Mn5 O12 Sn1 (C2/m, #12) by r2SCAN+U+rVV10 => V_zz(Sn) 11.8 ×10²¹ V/m², Sn-site field-gradient asymmetry parameter 0.00